Simulation summary

We ran r2SCAN on Gd2 Ir1 O5 (P4_2/m, No. 84) (remark: the magnetic order is undecided) and found that its largest site-resolved magnetic moment is 6.85 Bohr magnetons, its Js is 0.10 T, its magnitude of the spin polarisation of the Fermi-level density of states is 100 % and its lowest energy among non-FM spin configurations, referenced to FM is -4 meV per magnetic atom.
We ran r2SCAN+rVV10 on O3 Ru1 (Ama2, No. 40) and found that its largest site-resolved magnetic moment is 0.51 Bohr magnetons, its Js is 0.00 T and its lowest energy among non-FM spin configurations, referenced to FM is -101 meV per magnetic atom.
When zincblende MnTe is calculated with r2SCAN+rVV10, the largest site-resolved magnetic moment is 4.34 Bohr magnetons, the Js is 0.00 T and the lowest energy among non-FM spin configurations, referenced to FM is -110 meV per magnetic atom. Experimentally, MnTe (NiAs type, P63/mmc) has an ordered moment of 5 μB (for Mn).
When Bi1 La1 Si1 V3 (Pmm2, No. 25) is calculated with r2SCAN, the largest site-resolved magnetic moment is 1.59 Bohr magnetons, the Js is 0.00 T, the magnitude of the spin polarisation of the Fermi-level density of states is 0.00 % and the lowest energy among non-FM spin configurations, referenced to FM is -6 meV per magnetic atom.